Within PET-MAD-S 1.6 (machine-learned potential), SnHfF6 in Fm-3m is found to have a unit cell volume of 691.1 Å³ and a number of formula units Z of 4. Within SevenNet-0+D3(BJ) (machine-learned potential), orthorhombic gadolinium indate is found to have a unit cell volume of 267.5 Å³ and a number of formula units Z of 4. Within DFT-PBE, Ti2CSi in Pmmn is found to have a unit cell volume (8 atoms) of 106.5 Å³. MgAl6O10 in Cm was studied in DFT-r2SCAN, where its unit cell volume equals 1273 Å³, its number of formula units Z equals 8 and its volume per atom equals 9.360 Å³.